Simulation summary

AgAl2CuO4 (P-6m2) / r2SCAN + SOC (remark: The undoped crystal's own electrons and holes change the coefficient by 10 μV/K or more up to 10¹⁸ per cm³ at 900 K, and the second set's often at heavier doping and lower temperature too. Those values hang on the gap, and on giving electrons and holes the same relaxation time. r2SCAN usually makes a gap too narrow. HSE06 gives these bands a gap of 2.34 eV) / Seebeck tensor component Saa at 900 K without doping: 130 μV/K / Seebeck coefficient Sc of the undoped material at 900 K: -751 μV/K
Zn2GeSiAs4 (I-4) / HSE06 hybrid DFT / computed Eg (direct): 1.47 eV / computed Eg (with SOC): 1.34 eV / theoretical density: 4.97 g/cm^3 / energy above the convex hull of competing phases: 0 meV/atom
AuMn4N2Zn (Amm2) / r2SCAN meta-GGA / modulus of rigidity: 74.3 GPa / Young's modulus: 183 GPa / Poisson's ratio ν: 0.23 / theoretical density: 8.57 g/cm^3 / bulk modulus −V(∂P/∂V): 115 GPa / A^U: 0.04
CsF·2H2O (Pmc2_1) / HSE06 hybrid DFT / computed Eg (direct): 7.22 eV / computed Eg (with SOC): 7.13 eV
GaIn2Zn2 (P4/mbm) / r2SCAN meta-GGA / g(EF): 0.39 per eV per atom
Gd2Mn3Sb4S12 (P-1) / r2SCAN meta-GGA / closest Mn–S contact distance: 2.43 Å / closest Sb–S contact distance: 2.47 Å / closest Gd–S contact distance: 2.85 Å
GaSbSr3 (C2/m) / HSE06 hybrid DFT / computed Eg (with SOC): 0.00 eV
HfZrPt2AlBi (I-4), +2% uniaxial strain along [001], other dimensions held / GGA-PBEsol / effective mass of electrons: 0.67 m_e